Computed values

When Ge3Sb2As2Te3 [P1, triclinic] is calculated with vdW-DF3-opt2, the cell volume (10 atoms) is 269.4 Å³.
We ran SevenNet-l3i5 (machine-learned potential) on Ti2CdGeO6 [R3, rhombohedral] and found that its cell volume (hexagonal axes) is 385.6 Å³ and its number of formula units Z is 3.
When Mg4CoSTe4 [I-4] is calculated with r2SCAN meta-GGA, the cell volume is 597.9 Å³ and the number of atoms in the cell is 20.
When Ru3O4 [P21/c] is calculated with r2SCAN meta-GGA, the cell volume (56 atoms) is 612.6 Å³ and the volume per atom is 10.94 Å³.
We ran HSE06 hybrid DFT on PdTlCsSe2 [Imm2, orthorhombic] and found that its cell volume is 314.0 Å³ and its number of formula units Z is 2.
When mercury(II) molybdate [P2/c, monoclinic] is calculated with DFT-LDA, the cell volume (12 atoms) is 148.2 Å³.
When Be4SO3 [Cm, monoclinic] is calculated with PET-OMAD-S (machine-learned potential), the cell volume (Z = 2) is 137.8 Å³.
We ran DFT-LDA on Mg3S2Se [Imm2, orthorhombic] and found that its cell volume is 283.1 Å³ and its number of atoms in the cell is 12.
When Bi2In3Ca [C2/c, monoclinic] is calculated with r2SCAN meta-GGA, the cell volume is 704.6 Å³, the number of formula units Z is 4 and the volume per atom is 29.36 Å³.
We ran r2SCAN+rVV10 on zinc silicon arsenide [Pmc2_1, orthorhombic] and found that its cell volume is 169.9 Å³ and its number of formula units Z is 2.
We ran r2SCAN+U on beta-NaFeO2-type lithium iron(III) oxide and found that its cell volume (Z = 4) is 176.6 Å³.
We ran r2SCAN meta-GGA on Sn8IrRu [C222, orthorhombic] and found that its cell volume is 465.2 Å³, its number of formula units Z is 2 and its volume per atom is 23.26 Å³.